First-principles data

We ran LDA on AgCo (No. 123) (remark: another spin order may be lower) and found that its total spin moment is 1.65 μB per formula unit.

When InSiAsO6 (No. 149) is calculated with HSE06, the net magnetic moment per formula unit is 0.00 μB.

We ran r2SCANh on wurtzite ZnS (P63mc) and found that its magnetic moment per formula unit is 0.00 μB.

We ran r2SCAN+rVV10 on TiTe4 (No. 124) and found that its net magnetic moment per formula unit is 0.00 μB.

When Ti6ScCl14 (No. 1) is calculated with r2SCAN+U+rVV10, the total magnetic moment is 0.00 μB per formula unit.

When RbInBr2 (Amm2) is calculated with r2SCAN+rVV10, the net magnetic moment is 0.00 μB/formula unit.

We ran HSEsol on Mg5Se4S (No. 36) and found that its net moment is 0.00 μB/formula unit.

When TcTa3Cs2O12 (No. 160) is calculated with BEEF-vdW, the net magnetic moment per formula unit is 0.00 μB.